Computed values

PBEsol run on Pt8Si (Cmmm, #65) finished: energy of formation = -0.23 eV/atom
r2SCAN+D4 run on ClO2 (P-1, #2) finished: energy of formation = 0.14 eV/atom
PBE run on YSc4Si3 (P-31m, #162) finished: energy of formation = -0.73 eV/atom
r²SCAN run on Na5(C2)(CN)(CN2) (Imm2, #44) finished: energy of formation = -0.26 eV/atom